* Cs$_5$As$_2$Br$_2$ (Cmce): r²SCAN+rVV10 mean atoms-in-molecules (AIM) basin volume for Cs 40.6 Å^3, mean atoms-in-molecules (AIM) basin volume for As 44.1 Å^3, mean atoms-in-molecules (AIM) basin volume for Br 46.2 Å^3
* MnAg3Zn12 (P4/mmm): r2SCAN mean atoms-in-molecules (AIM) basin volume for Mn 12.9 Å^3, mean atoms-in-molecules (AIM) basin volume for Ag 17.7 Å^3, mean atoms-in-molecules (AIM) basin volume for Zn 13.9 Å^3